DFT results

BaCdAsF (space group P4/nmm)
functional: vdW-DF-cx
cell volume V (8 atoms): 183.1 Å³
volume per atom: 22.88 Å³

CsAuTe (space group Pmma)
functional: PBE
unit cell volume (Z = 2): 258.0 Å³
volume per atom: 43.00 Å³